DFT results

We ran r2SCAN on Ti6CrGa5 (Immm) and found that its ⟨q<sub>Bader</sub>⟩(Ti) is 0.97 e, its ⟨q<sub>Bader</sub>⟩(Cr) is -0.45 e and its ⟨q<sub>Bader</sub>⟩(Ga) is -1.08 e.